{"compound": "ZnV3O7", "space_group": "P-1", "system": "T/K = 300", "method": "r2SCAN+U", "lattice thermal conductivity within one 100 nm grain (a) [W/(m K)]": 1.8, "lattice thermal conductivity within one 100 nm grain (b) [W/(m K)]": 1.7, "lattice thermal conductivity within one 100 nm grain (c) [W/(m K)]": 1.8}
{"compound": "33R-SiC", "system": "T/K = 600", "method": "r2SCAN", "lattice thermal conductivity within one 100 nm grain (a) [W/(m K)]": 66, "lattice thermal conductivity within one 100 nm grain (b) [W/(m K)]": 66, "lattice thermal conductivity within one 100 nm grain (c) [W/(m K)]": 47}
{"compound": "LiNi2P3O10", "space_group": "P2_1/m", "system": "T/K = 300", "method": "r2SCAN+U", "lattice thermal conductivity within one 100 nm grain (a) [W/(m K)]": 3.8, "lattice thermal conductivity within one 100 nm grain (b) [W/(m K)]": 3.2, "lattice thermal conductivity within one 100 nm grain (c) [W/(m K)]": 4.2}
{"compound": "Sr3LaNb3O12", "space_group": "R3", "system": "T/K = 300", "method": "r2SCAN", "lattice thermal conductivity within one 100 nm grain (a) [W/(m K)]": 2.0, "lattice thermal conductivity within one 100 nm grain (b) [W/(m K)]": 2.0, "lattice thermal conductivity within one 100 nm grain (c) [W/(m K)]": 1.4}
{"compound": "Ca2BN2Cl", "space_group": "Pnma", "system": "T/K = 600", "method": "r2SCAN", "lattice thermal conductivity within one 100 nm grain (a) [W/(m K)]": 1.5, "lattice thermal conductivity within one 100 nm grain (b) [W/(m K)]": 2.6, "lattice thermal conductivity within one 100 nm grain (c) [W/(m K)]": 1.4}
{"compound": "monoclinic ZnSiO3 pyroxene", "system": "T/K = 300", "method": "r2SCAN", "lattice thermal conductivity within one 100 nm grain (a) [W/(m K)]": 1.9, "lattice thermal conductivity within one 100 nm grain (b) [W/(m K)]": 1.6, "lattice thermal conductivity within one 100 nm grain (c) [W/(m K)]": 4.5}
{"compound": "CaY2Te4", "space_group": "P2/m", "system": "T/K = 300", "method": "r2SCAN+rVV10", "lattice thermal conductivity within one 100 nm grain (a) [W/(m K)]": 2.7, "lattice thermal conductivity within one 100 nm grain (b) [W/(m K)]": 3.4, "lattice thermal conductivity within one 100 nm grain (c) [W/(m K)]": 1.9}